First-principles data

Calculations on monoclinic Ge$_{2}$SnN$_{4}$ (space group Pm, no. 6) with DFT (PBEsol) yield a volume of the unit cell (14 atoms) of 190.4 Å³ and a volume per atom of 13.60 Å³.
Calculations on orthorhombic ZrSnS$_{3}$ (space group Pnma, no. 62) with HSE06+D3 yield a cell volume (20 atoms) of 450.8 Å³.
With DFT (r2SCAN), we obtain for orthorhombic Y$_{2}$O$_{3}$ (space group Pbcn, no. 60) a unit-cell volume of 282.0 Å³ and a number of formula units Z of 4.
Calculations on Ca2TiO4 (space group Pbam) with DFT (r2SCAN) yield a unit cell volume (Z = 2) of 169.3 Å³.
Calculations on rhombohedral Bi (space group R-3m) with BEEF-vdW yield a unit cell volume (hexagonal axes) of 233.1 Å³ and a number of atoms in the cell of 6.
With PET-OMat-S (machine-learned potential), we obtain for defect chalcopyrite CdAl2S4 (space group I-4) a unit-cell volume (Z = 2) of 326.0 Å³.
With DFT (PBEsol), we obtain for full-Heusler Co$_{2}$VGa a unit cell volume (16 atoms) of 183.7 Å³.
Calculations on NaLiS (space group P4/nmm) with HSE06+D3 yield a unit-cell volume (6 atoms) of 95.88 Å³.
With DFT (r2SCAN), we obtain for tetragonal MnPt$_{15}$Al$_{4}$ (space group P4/mmm, no. 123) a unit-cell volume (Z = 1) of 295.2 Å³.
With DFT (LDA), we obtain for diopside (CaMgSi$_{2}$O$_{6}$) a unit cell volume (40 atoms) of 425.6 Å³.
Calculations on monoclinic Ba$_{2}$Sb$_{2}$O$_{5}$ (space group P2$_{1}$/c, no. 14) with DFT (LDA) yield a cell volume V of 300.6 Å³, a number of atoms in the cell of 18 and a volume per atom of 16.70 Å³.
With mBEEF, we obtain for tetragonal La$_{2}$CoPdC (space group P4/mmm, no. 123) a cell volume of 100.2 Å³, a number of atoms in the cell of 5 and a volume per atom of 20.05 Å³.
Calculations on triclinic TiGeSi$_{2}$N$_{4}$O$_{2}$ (space group P1, no. 1) with r2SCAN+D3(BJ)-ATM yield a unit cell volume (Z = 1) of 133.0 Å³ and a volume per atom of 13.30 Å³.
Calculations on antifluorite Na$_{2}$Se with DFT (PBEsol) yield a volume of the unit cell (12 atoms) of 311.5 Å³ and a volume per atom of 25.96 Å³.
Calculations on tetragonal Ta$_{3}$Mo$_{5}$ (space group P4mm, no. 99) with PET-MAD-S 1.6 (machine-learned potential) yield a conventional cell volume of 132.6 Å³, a number of formula units Z of 1 and a volume per atom of 16.57 Å³.
With DFT (r2SCAN), we obtain for orthorhombic Zn$_{3}$Ga$_{6}$Sn (space group Cmc2$_{1}$, no. 36) a unit-cell volume of 749.2 Å³, a number of formula units Z of 4 and a volume per atom of 18.73 Å³.
Calculations on rhombohedral KRhSe$_{2}$ (space group R$\bar{3}$m, no. 166) with DFT (LDA) yield a unit cell volume (hexagonal axes) of 258.5 Å³ and a number of formula units Z of 3.
With BEEF-vdW, we obtain for Na4Cl3Br (space group Pm-3m) a cell volume V of 193.7 Å³ and a number of formula units Z of 1.
Calculations on monoclinic TaMoIr$_{4}$Co$_{2}$ (space group Pm, no. 6) with DFT (r2SCAN) yield a unit-cell volume (Z = 1) of 109.6 Å³.
Calculations on tetragonal ordered ZnS$_{0.5}$Se$_{0.5}$ (space group I$\bar{4}$2d, no. 122) with DFT (r2SCAN) yield a unit cell volume of 337.4 Å³, a number of atoms in the cell of 16 and a volume per atom of 21.09 Å³.
Calculations on orthorhombic Fe$_{2}$GeO$_{5}$ (space group Cmcm, no. 63) with DFT (r2SCAN) yield a volume of the unit cell (Z = 4) of 355.9 Å³.
With DFT (r2SCAN), we obtain for WGe2 (space group I4/mmm) a cell volume (Z = 2) of 90.30 Å³.
With DFT (PBEsol), we obtain for monoclinic Li$_{4}$Sn$_{2}$SO$_{5}$ (space group Cm, no. 8) a volume of the conventional unit cell of 318.8 Å³, a number of formula units Z of 2 and a volume per atom of 13.28 Å³.
Calculations on chalcopyrite ZnSiAs$_{2}$ with PET-MAD-S 1.6+D3(BJ) (machine-learned potential) yield a conventional cell volume of 338.3 Å³ and a number of atoms in the cell of 16.
Calculations on AuAlS2 (space group R-3m) with MS-PBEl yield a volume of the conventional unit cell (hexagonal axes) of 235.5 Å³, a number of atoms in the cell of 12 and a volume per atom of 19.63 Å³.
Calculations on orthorhombic CaIrGaSn (space group Cmc2$_{1}$, no. 36) with DFT (PBEsol) yield a unit-cell volume (16 atoms) of 322.4 Å³ and a volume per atom of 20.15 Å³.
With rVV10, we obtain for monoclinic HfSe$_{3}$ (space group P2$_{1}$/m, no. 11) a volume of the conventional unit cell (8 atoms) of 195.3 Å³.
With r2SCAN+rVV10, we obtain for cubic LiTl$_{3}$Br$_{6}$ (space group Fm$\bar{3}$m, no. 225) a volume of the conventional unit cell (40 atoms) of 1216 Å³.
With DFT (r2SCAN), we obtain for IrCoCu2Al6 (space group P3m1) a volume of the conventional unit cell of 145.5 Å³ and a number of atoms in the cell of 10.
Calculations on ZnBe4Se5 (space group R3m) with DFT (r2SCAN) yield a unit cell volume (hexagonal axes) of 1097 Å³, a number of formula units Z of 6 and a volume per atom of 18.29 Å³.
Calculations on monoclinic Li$_{6}$YLuBi$_{4}$ (space group C2/m, no. 12) with HISS yield a cell volume (24 atoms) of 534.6 Å³.
With r2SCAN+rVV10, we obtain for Pd2SnS12 (space group P-1) a cell volume of 694.8 Å³, a number of atoms in the cell of 30 and a volume per atom of 23.16 Å³.